2H-NbS₂ | r²SCAN+rVV10 | interlayer slip barrier per unit area: 2.29 meV/Å² | interlayer sliding barrier (at the harder gap if there are two): 2.29 meV/Å²
Ba2Zn (I4/mmm) | optB86b-vdW | interlayer slip barrier per unit area: 8.42 meV/Å² | interlayer sliding barrier (at the harder gap if there are two): 8.42 meV/Å²
Ca₄S₃ (R3̄m) | r²SCAN+rVV10 | interlayer slip barrier per unit area: 5.47 meV/Å² | interlayer sliding barrier (at the harder gap if there are two): 5.47 meV/Å²
PdNb₂S₆ (C2/m) | r²SCAN+rVV10 | interlayer slip barrier per unit area: 5.28 meV/Å² | interlayer sliding barrier (at the harder gap if there are two): 5.28 meV/Å²